r2SCAN predicts that ZnRu₅Sc₆ in Immm, No. 71 has a resistivity × MFP, worst axis of 13.6 ×10⁻¹⁶ Ω m².
mBEEF predicts that LiSnGaF6 in P312 has an electron effective mass m* of 0.67 m₀.
r2SCAN gives VSc₂CoN₄ in C2/m, No. 12 a theoretical energy band gap of 0.0 eV.
r2SCAN+U predicts that Mg6CoVO8 in P4/mmm has an electron effective mass along c of 5.3 m₀.
r2SCAN+rVV10 gives the (001) surface plane of Pd₇Se₂ in P2₁/c, No. 14 (remark: perhaps lowered by a distortion) a surface energy per unit area of 1.3 J/m².
r2SCAN predicts that Y₂C₃N₆ in C2/m, No. 12 (ε_biax = +1.2% in the (001) plane) has a cell volume per atom of 13 A^3/atom.
HSE06 gives Cd₃ZnSTe₃ in Cm, No. 8 a heat of formation of -0.6 eV per atom.
r2SCAN+rVV10 predicts that Zn₂Pb₃S₅ in I4/mmm, No. 139 has an orientationally averaged effective hole mass (harmonic average) of 0.359 m₀.
r2SCAN predicts that HfTaMnRu in P4mm has a Ru 4d orbital occupancy per atom of 7.3 and an occupied Ru 4d band centre relative to E_F of -3.19 eV.
r2SCAN predicts that CuMoFr₂I₆ in Fm-3m, No. 225 (remark: not the ground state) has a cell volume per atom of 38 A^3/atom.
LDA predicts that Cu2CdO4 in I41/a has a C13 of 120.3 GPa, a C33 of 339.3 GPa, a C44 of 58.34 GPa and a Poisson's ratio (Hill) of 0.344.
r2SCAN predicts that AlCo₈ in I4/mmm, No. 139 has a cell volume per atom of 11 A^3/atom.